Calculated properties

With PBEsol, we obtain for LaLu5IrSe2 (Amm2, No. 38) a unit cell volume of 416.2 Å³ and a number of atoms in the cell of 18. With HSE06, we obtain for YCuS2 (P212121) a unit cell volume of 323.8 Å³ and a number of atoms in the cell of 16. Calculations on Co3B4 (P-4m2, No. 115) with r2SCAN yield a unit cell volume (Z = 1) of 52.99 Å³. Calculations on cubic GeS (Fm-3m, No. 225) with SevenNet-0 (machine-learned potential) yield a unit cell volume (Z = 4) of 161.7 Å³. Calculations on NiSnO3 (R-3) with HISS yield a unit cell volume (hexagonal axes, Z = 6) of 327.7 Å³. Calculations on CaPb3Se3S (Pm-3m, No. 221) with r2SCAN+rVV10 yield a unit cell volume (8 atoms) of 220.7 Å³ and a volume per atom of 27.59 Å³. Calculations on TaCdAg (P4/nmm) with r2SCAN-L yield a unit cell volume of 112.0 Å³, a number of atoms in the cell of 6 and a volume per atom of 18.66 Å³. Calculations on TaGa3 (I4/mmm) with SevenNet-l3i5 (machine-learned potential) yield a unit cell volume (8 atoms) of 128.8 Å³. With r2SCAN, we obtain for A15 V3Pd a unit cell volume (8 atoms) of 109.6 Å³ and a volume per atom of 13.71 Å³. With r2SCAN, we obtain for CoCuSn8 (C222, No. 21) a unit cell volume (20 atoms) of 460.8 Å³ and a volume per atom of 23.04 Å³. With r2SCAN, we obtain for Ag6ZnGa5 (C2/m, No. 12) a unit cell volume (Z = 2) of 404.2 Å³. With MACE-MPA-0 (machine-learned potential), we obtain for Zr2SiPb (Pmn21, No. 31) a unit cell volume of 171.4 Å³, a number of formula units Z of 2 and a volume per atom of 21.43 Å³. Calculations on CdSnSTe (P3m1, No. 156) with PBEsol yield a unit cell volume (Z = 1) of 128.8 Å³ and a volume per atom of 32.19 Å³. Calculations on L12 FePt3 with optB88-vdW (remark: not the ground state) yield a unit cell volume of 60.29 Å³, a number of formula units Z of 1 and a volume per atom of 15.07 Å³. Calculations on Mo2SiSe2S4 (P3m1, No. 156) with optB86b-vdW yield a unit cell volume (9 atoms) of 169.4 Å³ and a volume per atom of 18.82 Å³. With r2SCAN, we obtain for BaAu5In (R-3m, No. 166) a unit cell volume (hexagonal axes, 42 atoms) of 923.6 Å³ and a volume per atom of 21.99 Å³. Calculations on InGa3As3N (Pm, No. 6) with r2SCAN yield a unit cell volume of 165.5 Å³ and a number of formula units Z of 1. Calculations on Li5InAs2Te (I-4m2) with r2SCAN+rVV10 yield a unit cell volume (18 atoms) of 366.5 Å³ and a volume per atom of 20.36 Å³. Calculations on InGaSe2 (P-1, No. 2) with r2SCAN0 yield a unit cell volume of 223.8 Å³, a number of formula units Z of 2 and a volume per atom of 27.98 Å³. Calculations on AuAs (Cmcm, No. 63) with BEEF-vdW yield a unit cell volume (Z = 4) of 183.8 Å³ and a volume per atom of 22.98 Å³. Calculations on Hf2N2Se (C2/m, No. 12) with r2SCAN yield a unit cell volume (10 atoms) of 149.7 Å³. Calculations on CrV2CN2 (Fmmm, No. 69) with PET-OMat-S (machine-learned potential) yield a unit cell volume of 210.0 Å³ and a number of formula units Z of 4. With r2SCAN+rVV10, we obtain for yavapaiite-type BaTi(PO4)2 a unit cell volume (24 atoms) of 326.2 Å³. Calculations on SrCaMn4Ge4 (Cmmm, No. 65) with PET-OMat-S (machine-learned potential) yield a unit cell volume of 364.8 Å³ and a number of formula units Z of 2. With AM05, we obtain for VCr3 (Fm-3m, No. 225) a unit cell volume of 182.3 Å³ and a number of atoms in the cell of 16. With SevenNet-0 (machine-learned potential), we obtain for AuBaAs (P-6m2, No. 187) a unit cell volume (3 atoms) of 85.28 Å³. With HSE06, we obtain for Ba2Au3Ga (Pmm2, No. 25) a unit cell volume (6 atoms) of 171.5 Å³. Calculations on MnSeO4 (Pmn21, No. 31) with r2SCAN+U yield a unit cell volume (12 atoms) of 152.0 Å³ and a volume per atom of 12.67 Å³. With MACE-MPA-0 (machine-learned potential), we obtain for NaSr3Ta2O9 (P-3m1) a unit cell volume (Z = 1) of 212.8 Å³ and a volume per atom of 14.19 Å³. With r2SCANh, we obtain for ScAlAs2 (I-42d, No. 122) a unit cell volume (Z = 4) of 407.0 Å³. Calculations on HgCdO2 (Cm, No. 8) with HSE06 yield a unit cell volume (24 atoms) of 377.0 Å³. Calculations on CuFeBi (P4/nmm, No. 129) with LDA yield a unit cell volume (6 atoms) of 96.86 Å³.